Simulation summary

Formula	Symmetry	experiment	Functional	Bulk modulus [GPa]
EuAg₂Zn₂	#139	-	r2SCAN	62
Ni₇PdSi₄	#121	-	PBEsol	186
Mo₂Ni₆P₃	#59	-	r2SCAN	239
ScMo₃O₇(OH)	#186	-	r2SCAN+U	144
Sc₂NAs	#166	-	PBEsol	138
wurtzite AlN	P63mc	bulk modulus 210 GPa (wurtzite, derived from measured elastic constants)	r2SCAN	212
Sc₆CS₅	#12	-	r2SCAN	106
Ta₂Pt₃Se₈	#55	-	r2SCAN	30
Nb2PtTe6	C2/m	-	r2SCAN+rVV10	33
Co₄RhAl₅	#123	-	MACE-MPA-0 (machine-learned potential)	192
MgAlIn₂	#119	-	MACE-MPA-0 (machine-learned potential)	44
RbAg₃Cd₂	#191	-	r2SCAN	45
Ni3AgCu4	Pmm2	-	PBEsol	180
paracelsian-type SrGa₂Si₂O₈	-	-	r2SCAN	77
Mg₃In₂Sn₆	#2	-	r2SCAN	42
NaAc₃Se₄	#65	-	r2SCAN+rVV10	55